Formula; Symmetry; Method; Result
As₂Ga₇P₄Sb; #8; PBEsol; "unit-cell volume 612.1 Å³; number of formula units Z 2"
PtVSbS6; P2/c; r2SCAN+rVV10; "unit-cell volume 734.4 Å³; number of atoms in the cell 36; volume per atom 20.40 Å³"